First-principles data

According to r2SCAN, SrCa3Ge4 (No. 8) (+1% uniaxial strain parallel to [100]) has a calculated band gap of 0.00 eV.
At the r²SCAN+rVV10 level, Sn2(PO4)F (No. 2) (without spin polarization) shows a density of 4.59 g/cm³ and a cohesive energy of 4.95 eV/atom.
At the r2SCAN level, Ca2Mg3Au2 (No. 12) shows a states at the Fermi level of 0.43 per eV per atom.
According to r2SCAN, D023-ZrGa3 has a shear modulus of 76.3 GPa, a Young's modulus of 185 GPa, a Poisson ratio of 0.21, a density of 7.32 g/cm³, a hydrostatic bulk modulus of 107 GPa and a universal anisotropy index of 0.05.